Formula & Space group & System & Functional & Crystal volume V at T = 700 K from ab initio MD [Å^3/atom] \\
\hline
monoclinic PtVB$_{5}$P$_{6}$O$_{26}$ & #3 & temperature: 700, phases: crystal & r2SCAN & 11.75 \\